crystal, symmetry, method, result
ScTaFeRu, P4mm, r2SCAN+SOC, orbital magnetic moment of ruthenium with spins along the a axis -0.002 Bohr magnetons
Nb6FeIr, "Pm-3, no. 200", r2SCAN+SOC, orbital magnetic moment of iron with spins along the a axis 0.060 Bohr magnetons
elpasolite Cs2LiGdBr6, -, r2SCAN+SOC, orbital magnetic moment of gadolinium with spins along the a axis 0.016 Bohr magnetons
Mn2CoB2, Cmmm, r2SCAN+SOC, orbital magnetic moment of cobalt with spins along the a axis 0.056 Bohr magnetons; orbital moment per Co atom (M ∥ c) 0.052 Bohr magnetons